{"compound": "ScTiSbO6", "space_group": "P-31c", "system": "vacancy on the O sublattice (VO)", "method": "DD-RSH-CAM", "remark": "further charges may be stable", "charge-state transition level (2+/0) referenced to the VBM [eV]": 3.38, "charge-state transition level (2+/0) under the CBM [eV]": 2.40}
{"compound": "Rb2Te3", "space_group": "Pnma", "system": "Te-site O (OTe), multiplicity 4, Wyckoff letter c, fractional position 0.24, 0.25, 0.78", "method": "r²SCAN+rVV10 with HSE06 band edges", "remark": "further charges may be stable", "charge-state transition level (+/0) referenced to the VBM [eV]": 0.35, "charge-state transition level (+/0) under the CBM [eV]": 1.03, "charge-state transition level (0/2-) referenced to the VBM [eV]": 1.07, "charge-state transition level (0/2-) under the CBM [eV]": 0.32}
{"compound": "ZnGa3ON3", "space_group": "P1", "system": "Zn-site Li (LiZn), crystallographic site 1a located at 0.16, 0.82, 0.25", "method": "DD-RSH-CAM", "remark": "further charges may be stable", "charge-state transition level (0/-) referenced to the VBM [eV]": 1.26, "charge-state transition level (0/-) under the CBM [eV]": 1.95}
{"compound": "α-BeI2", "space_group": "Ibam", "system": "I-site O (OI)", "method": "HSE", "remark": "further charges may be stable", "charge-state transition level (0/-) referenced to the VBM [eV]": 1.18, "charge-state transition level (0/-) under the CBM [eV]": 3.60}
{"compound": "Ba4Sn3O10", "space_group": "I4/mmm", "system": "O interstitial (O_i)", "method": "r²SCAN with HSE06 band edges", "remark": "further charges may be stable", "charge-state transition level (+/0) referenced to the VBM [eV]": 0.97, "charge-state transition level (+/0) under the CBM [eV]": 2.15, "charge-state transition level (0/2-) referenced to the VBM [eV]": 2.73, "charge-state transition level (0/2-) under the CBM [eV]": 0.40}
{"compound": "Y2(CN2)3", "space_group": "C2/m", "system": "Y-site Hf (HfY)", "method": "r²SCAN with HSE06 band edges", "remark": "further charges may be stable", "charge-state transition level (+/-) referenced to the VBM [eV]": 3.42, "charge-state transition level (+/-) under the CBM [eV]": 0.15}
{"compound": "scheelite SrWO4", "space_group": "I41/a", "system": "Sr on W's site", "method": "DD-RSH-CAM", "charge-state transition level (0/-) referenced to the VBM [eV]": 3.29, "charge-state transition level (0/-) under the CBM [eV]": 4.63, "charge-state transition level (3-/4-) referenced to the VBM [eV]": 4.49, "charge-state transition level (3-/4-) under the CBM [eV]": 3.43}
{"compound": "CaAl2O(BO3)2", "space_group": "R-3c", "system": "Al-site Si (SiAl)", "method": "r²SCAN with HSE06 band edges", "charge-state transition level (+/0) referenced to the VBM [eV]": 5.05, "charge-state transition level (+/0) under the CBM [eV]": 1.54}
{"compound": "cubic Si3N4", "system": "vacancy on the Si sublattice (VSi), 16d site (0.5, 0.5, 0.5)", "method": "r²SCAN with HSE06 band edges", "charge-state transition level (3-/4-) referenced to the VBM [eV]": 2.94, "charge-state transition level (3-/4-) under the CBM [eV]": 1.81}
{"compound": "c-Si", "system": "O–Se complex (O_i–Se_Si)", "method": "HSE", "charge-state transition level (2+/+) referenced to the VBM [eV]": 0.60, "charge-state transition level (2+/+) under the CBM [eV]": 0.54, "charge-state transition level (+/0) referenced to the VBM [eV]": 0.96, "charge-state transition level (+/0) under the CBM [eV]": 0.18}
{"compound": "ZrSiO4", "space_group": "I4_1/amd", "system": "O-site F (FO)", "method": "HSE", "remark": "the host may rearrange around F_O(-1)", "charge-state transition level (+/-) referenced to the VBM [eV]": 5.41, "charge-state transition level (+/-) under the CBM [eV]": 1.04}
{"compound": "stibiocolumbite (NbSbO4)", "system": "vacancy on the Sb sublattice (VSb)", "method": "r²SCAN with HSE06 band edges", "remark": "further charges may be stable", "charge-state transition level (+/-) referenced to the VBM [eV]": 0.36, "charge-state transition level (+/-) under the CBM [eV]": 3.37, "charge-state transition level (-/3-) referenced to the VBM [eV]": 0.97, "charge-state transition level (-/3-) under the CBM [eV]": 2.75}
{"compound": "wurtzite GaN", "system": "F–F complex (F_i–F_i)", "method": "r²SCAN", "remark": "the host may rearrange around F_i–F_i(+2); a lower state of F_i–F_i(+2) may be missing; the host may rearrange around F_i–F_i(+1)", "charge-state transition level (2+/+) referenced to the VBM [eV]": -0.04}
{"compound": "Ca3WO6", "space_group": "P21/c", "system": "Nb on W's site", "method": "r²SCAN with HSE06 band edges", "remark": "further charges may be stable", "charge-state transition level (+/-) referenced to the VBM [eV]": 1.10, "charge-state transition level (+/-) under the CBM [eV]": 3.57}
{"compound": "Cs(NH3)NH2", "space_group": "Pnma", "system": "interstitial Li", "method": "r²SCAN with HSE06 band edges", "charge-state transition level (+/0) referenced to the VBM [eV]": 3.81, "charge-state transition level (+/0) under the CBM [eV]": 0.12}
{"compound": "mazorite (Ba3(PO4)2)", "system": "O-site Cl (ClO), multiplicity 6, Wyckoff letter c, fractional position 0, 0, 0.33", "method": "HSE", "charge-state transition level (+/-) referenced to the VBM [eV]": 4.58, "charge-state transition level (+/-) under the CBM [eV]": 2.42}
{"compound": "ErPO4", "space_group": "I4_1/amd", "system": "O-site F (FO)", "method": "HSE", "remark": "4f levels left out", "charge-state transition level (+/-) referenced to the VBM [eV]": 4.78, "charge-state transition level (+/-) under the CBM [eV]": 3.31}
{"compound": "half-Heusler HfNiSn", "system": "interstitial H atom (H_i)", "method": "HSE", "charge-state transition level (+/0) referenced to the VBM [eV]": 0.45, "charge-state transition level (+/0) under the CBM [eV]": 0.01}
{"compound": "a-O71.43Ta28.57", "system": "Ta-site Nb (NbTa), average over sites", "method": "HSE", "remark": "this method failed its lab check; a learned potential made the glass", "charge-state transition level (+/0) referenced to the VBM [eV]": 0.76, "charge-state transition level (+/0) under the CBM [eV]": 4.13, "charge-state transition level (0/-) referenced to the VBM [eV]": 4.17, "charge-state transition level (0/-) under the CBM [eV]": 0.72}
{"compound": "amorphous MgAl2O4", "system": "H on O's site, mean over sites", "method": "HSE", "remark": "this method failed its lab check; a learned potential made the glass; often metastable", "charge-state transition level (+/0) referenced to the VBM [eV]": 4.93, "charge-state transition level (+/0) under the CBM [eV]": 0.24}
{"compound": "amorphous Ga2O3", "system": "Sn on Ga's site, mean over sites", "method": "HSE", "remark": "this method failed its lab check; a learned potential made the glass; often metastable", "charge-state transition level (+/0) referenced to the VBM [eV]": 3.82, "charge-state transition level (+/0) under the CBM [eV]": -0.09}
{"compound": "K3P6N11", "space_group": "P4_132", "system": "N-site O (ON), 12d site (0.12, 0.2, 0.45)", "method": "HSE", "charge-state transition level (+/-) referenced to the VBM [eV]": 3.62, "charge-state transition level (+/-) under the CBM [eV]": 1.78}
{"compound": "monoclinic ZrO2", "space_group": "P21/c", "system": "Y on Zr's site next to a vacancy of O", "method": "HSE", "remark": "at or just beyond a band edge in HSE06", "charge-state transition level (-/2-) referenced to the VBM [eV]": 5.25, "charge-state transition level (-/2-) under the CBM [eV]": -0.04}
{"compound": "Al3O3N", "space_group": "R-3m", "system": "O-site C (CO)", "method": "r²SCAN with HSE06 band edges", "remark": "further charges may be stable", "charge-state transition level (4+/3+) referenced to the VBM [eV]": 0.49, "charge-state transition level (4+/3+) under the CBM [eV]": 5.37, "charge-state transition level (3+/2+) referenced to the VBM [eV]": 0.91, "charge-state transition level (3+/2+) under the CBM [eV]": 4.94, "charge-state transition level (2+/+) referenced to the VBM [eV]": 1.20, "charge-state transition level (2+/+) under the CBM [eV]": 4.66}